With r2SCAN+U, we obtain for TiVMoO6 (P42nm) a gap slope with pressure of -17.1 meV/GPa, a computed gap slope with log volume of 4.00 eV, a computed least direct gap slope with log volume of 3.57 eV, a log moment slope with log volume of 0.34 and a hydrostatic bulk modulus of 234 GPa.
Calculations on the 237Np Mössbauer spectrum of Tl2PbNpCl8 (P2/m) with r2SCAN meta-GGA yield an isomer shift against NpAl2 (Np) of -4 mm/s.
With r2SCAN meta-GGA, we obtain for ordered GeTe₀.₇₅Se₀.₂₅ (R3m, no. 160) a Frohlich mass (hole) of 0.091 m_e and a Frohlich mass (electron) of 0.36 m_e.
Calculations on the strontium calcium palladium antimonide Sr₂CaPd₃Sb₄ (P4̄m2, no. 115) with r2SCAN+rVV10 yield an interband ε2 (3 eV) of 11 and an interband ε2 (5 eV) of 7.6.
Calculations on the holmium aluminum silicide Ho₂Al₃Si₂ (C2/m, no. 12) with r2SCAN meta-GGA yield a plasma frequency of 4.34 eV, a rms Fermi velocity of 7.15 ×10⁵ m/s, a resistivity times mean free path of 19.7 ×10⁻¹⁶ Ω m², a lowest plasma frequency of 3.92 eV, a highest plasma frequency of 4.66 eV and a resistivity times mean free path along best axis of 17.8 ×10⁻¹⁶ Ω m².
Calculations on a (101̄2) slab of yttrium indium nitride Y₄InN₃ (P6₃/mmc, no. 194) with r2SCAN meta-GGA yield a surface energy of 1.41 J/m2.
Calculations on the Sc-Fe-Al compound Sc₃Fe₇Al₂ (R3̄m, no. 166) with r2SCAN meta-GGA yield a mean Bader charge (Sc) of 1.48 e, a mean Bader charge (Fe) of -0.87 e and a mean Bader charge (Al) of 0.81 e.
With r2SCAN shifted to the HSE06 gap, we obtain for pure-silica chabazite (SiO2) (R-3m) an onset of direct absorption at 1 per μm of 9.11 eV, a computed onset above band gap of 1.56 eV, an onset of direct absorption at 10 per μm of 9.53 eV, a direct absorption at 589 nm of 0.00 per μm and an efficiency of an ideal solar cell 0.5 μm thick by direct absorption of 0.0 %.
Calculations on a (100) slab of La-Pt-In-Ga compound LaPtInGa₂ (P4/nmm, no. 129) (4.4 Å slab) with optB88-vdW yield a work function of 3.85 eV.
With r2SCAN with HSE06 band edges, we obtain for a Ga-site vacancy in silver mercury gallium sulfide AgHg₂GaS₄ (I4̄2m, no. 121) (remark: further charges may be stable) a transition level above valence band (+3/+1) of 0.58 eV, a transition level below conduction band (+3/+1) of 0.61 eV, a transition level above valence band (+1/-1) of 0.81 eV, a transition level below conduction band (+1/-1) of 0.37 eV, a transition level above valence band (-1/-3) of 1.12 eV and a transition level below conduction band (-1/-3) of 0.07 eV.
With GGA-PBEsol, we obtain for the zirconium silver germanide ZrAgGe (P4/nmm, no. 129) a formation energy of -0.53 eV/atom.
With r2SCAN+U, we obtain for VOF (P2₁, no. 4) (T = 300 K) a lattice thermal conductivity (a) of 11 W/(m K), a lattice thermal conductivity (b) of 12 W/(m K) and a lattice thermal conductivity (c) of 17 W/(m K).
Calculations on Ti₄SiSb₂ (I4/mcm, no. 140) with r2SCAN meta-GGA yield a density of 5.91 g/cm³, an energy above competing phases of -1 meV/atom, a cohesive energy of 4.76 eV/atom and a states at Fermi level of 0.82 per eV per atom.
Calculations on the Y-Ga-Sn compound Y₂GaSn₂ (C2/m, no. 12) with r2SCAN meta-GGA yield a reflectance (450 nm) of 51 %, a reflectance (550 nm) of 50 %, a reflectance (633 nm) of 50 % and a reflectance (650 nm) of 50 %.
With r2SCAN+rVV10, we obtain for ordered Cs₀.₅Rb₀.₅ZnSb (P3̄m1, no. 164) an electrons per atom (filled shells, Cs 5p) of 6.0, a band centre from the valence band top (filled shells, Cs 5p) of -9.60 eV, an electrons per atom (filled shells, Rb 4p) of 6.0, a band centre from the valence band top (filled shells, Rb 4p) of -11.90 eV, an electrons per atom (filled shells, Zn 3d) of 10 and a band centre from the valence band top (filled shells, Zn 3d) of -7.24 eV.
With r2SCAN with HSE06 band edges, we obtain for interstitial H in rhombohedral BiAlO3 (R3c) a transition level above valence band (+1/-1) of 3.83 eV and a transition level below conduction band (+1/-1) of 0.31 eV.